Nb3NiSi3 in C2/m | ab initio molecular dynamics (r2SCAN, at a learned potential's melting point) | latent heat of melting from ab initio MD 270.9 kJ/mol | (V_liquid − V_solid)/V_solid at T_m 6.3 % | AIMD crystal volume at the calculated melting temperature 15.39 A^3/atom | AIMD liquid density at the calculated melting point 6.11 g cm⁻³ | liquid-phase diffusion constant ⟨D⟩ averaged over all atoms at the computed melting point, from DFT-MD 1.7 10⁻⁵ cm²/s | liquid-phase Fermi-level DOS from first-principles molecular dynamics at the computed melting point 0.65 per eV and atom
Hf3MoZn2 in Cmmm | ab initio molecular dynamics (r2SCAN, at a learned potential's melting point) | latent heat of melting from ab initio MD 157.8 kJ/mol | (V_liquid − V_solid)/V_solid at T_m 4.2 % | AIMD crystal volume at the calculated melting temperature 18.91 A^3/atom | AIMD liquid density at the calculated melting point 10.71 g cm⁻³ | liquid-phase diffusion constant ⟨D⟩ averaged over all atoms at the computed melting point, from DFT-MD 0.6 10⁻⁵ cm²/s | liquid-phase Fermi-level DOS from first-principles molecular dynamics at the computed melting point 0.82 per eV and atom
BaAl4 in I4/mmm | ab initio molecular dynamics (r2SCAN, at a learned potential's melting point) | latent heat of melting from ab initio MD 119.0 kJ/mol | (V_liquid − V_solid)/V_solid at T_m 11.4 % | AIMD crystal volume at the calculated melting temperature 25.26 A^3/atom | AIMD liquid density at the calculated melting point 2.90 g cm⁻³ | liquid-phase diffusion constant ⟨D⟩ averaged over all atoms at the computed melting point, from DFT-MD 3.6 10⁻⁵ cm²/s | liquid-phase Fermi-level DOS from first-principles molecular dynamics at the computed melting point 0.49 per eV and atom
TbRh2Ge2 in I4/mmm | ab initio molecular dynamics (r2SCAN, at a learned potential's melting point) | latent heat of melting from ab initio MD 161.5 kJ/mol | (V_liquid − V_solid)/V_solid at T_m 6.0 % | AIMD crystal volume at the calculated melting temperature 18.52 A^3/atom | AIMD liquid density at the calculated melting point 8.63 g cm⁻³ | liquid-phase diffusion constant ⟨D⟩ averaged over all atoms at the computed melting point, from DFT-MD 1.9 10⁻⁵ cm²/s | liquid-phase Fermi-level DOS from first-principles molecular dynamics at the computed melting point 0.55 per eV and atom
LaRuSi2 in P21/m | ab initio molecular dynamics (r2SCAN, at a learned potential's melting point) | latent heat of melting from ab initio MD 149.2 kJ/mol | (V_liquid − V_solid)/V_solid at T_m 7.8 % | AIMD crystal volume at the calculated melting temperature 20.48 A^3/atom | AIMD liquid density at the calculated melting point 5.57 g cm⁻³ | liquid-phase diffusion constant ⟨D⟩ averaged over all atoms at the computed melting point, from DFT-MD 2.3 10⁻⁵ cm²/s | liquid-phase Fermi-level DOS from first-principles molecular dynamics at the computed melting point 0.61 per eV and atom